Simulation summary

LiFeSi2O6 clinopyroxene [P21/c]; r²SCAN+U; constant-volume heat capacity at 50 K: 14 J/(mol K); constant-volume heat capacity at 100 K: 54 J/(mol K); constant-volume heat capacity at 200 K: 123 J/(mol K); constant-volume heat capacity at 298 K: 164 J/(mol K); constant-volume heat capacity at 600 K: 218 J/(mol K); constant-volume heat capacity at 1000 K: 237 J/(mol K)
CuAgZn [P4/nmm]; r2SCAN; E above hull: 24 meV/atom; E_coh per atom: 2.79 eV atom⁻¹; DOS at EF: 0.24 per eV per atom; bare Sommerfeld coefficient: 1.74 mJ/(mol K²); volumetric mass density: 9.30 g/cm³
Ag2CdSiTeSe3 [Cm]; r²SCAN+rVV10; constant-volume heat capacity at 50 K: 89.6 J/(mol K); constant-volume heat capacity at 100 K: 141.6 J/(mol K); constant-volume heat capacity at 200 K: 177.6 J/(mol K); constant-volume heat capacity at 298 K: 188.8 J/(mol K); constant-volume heat capacity at 600 K: 196.8 J/(mol K); constant-volume heat capacity at 1000 K: 198.4 J/(mol K)
CoNi2Sn3 [P-3m1]; PBEsol+DMFT; electronic specific-heat coefficient γ: 7.740 mJ/(mol K²)
Cs3Ag2F7 [I4/mmm]; r2SCAN; E above hull: 14 meV/atom; E_coh per atom: 3.37 eV atom⁻¹; DOS at EF: 0.24 per eV per atom; bare Sommerfeld coefficient: 6.8 mJ/(mol K²); volumetric mass density: 5.38 g/cm³
GeTaO4 [Fmm2]; PET-MAD, harmonic, on a structure that the potential relaxed and DFT didn't; ω_upper/ω_lower of the lowest phonon gap (MLIP, 1 if none): 1; ZPE (MLIP): 70.1 meV/atom; vibrational entropy at 298 K from a machine-learning potential: 113.4 J/(mol K)
Ti6GeN [R-3m]; PBEsol+DMFT at 600 K with a fixed double counting; magnetic-ion PDOS normalized to the total DOS at the poorer DMFT gap edge (0 when the gap is absent or determined by a wide band): 0.00 %; electronic heat capacity coefficient by DMFT: 10.96 mJ/(mol K²)
CoNi5(010) surface [Cmmm], 10.4 Å film; PBEsol+DMFT; electronic specific-heat coefficient γ: 185.22 mJ/(mol K²)